DFT results

Q: What does r2SCAN give for Y3Au4Sn4 (space group Immm)?
A: The ωp is 2.82 eV, the rms electron group velocity at EF is 6.20 ×10⁵ m/s, the λ × ρ0 is 42.0 ×10⁻¹⁶ Ω m², the lowest free-carrier plasma energy is 1.96 eV, the ωp,max is 3.95 eV and the ρλ product along the best axis is 23.7 ×10⁻¹⁶ Ω m².

Task: estimate the r2SCAN result for Ag6AlF12 (space group R-3).
Answer: ωp 0.44 eV, rms electron group velocity at EF 0.75 ×10⁵ m/s, λ × ρ0 234 ×10⁻¹⁶ Ω m², lowest free-carrier plasma energy 0.24 eV, ωp,max 0.51 eV and ρλ product along the best axis 180 ×10⁻¹⁶ Ω m²

Q: What does r2SCAN give for Pd4AgS (space group C2/c)?
A: The ωp is 3.53 eV, the rms electron group velocity at EF is 3.98 ×10⁵ m/s, the λ × ρ0 is 16.5 ×10⁻¹⁶ Ω m², the lowest free-carrier plasma energy is 3.45 eV, the ωp,max is 3.62 eV and the ρλ product along the best axis is 15.8 ×10⁻¹⁶ Ω m².

Q: What does r2SCAN give for Cs2Tl3Pb (space group C2/c)?
A: The ωp is 3.23 eV, the rms electron group velocity at EF is 6.88 ×10⁵ m/s, the λ × ρ0 is 34.0 ×10⁻¹⁶ Ω m², the lowest free-carrier plasma energy is 0.43 eV, the ωp,max is 5.54 eV and the ρλ product along the best axis is 11.7 ×10⁻¹⁶ Ω m².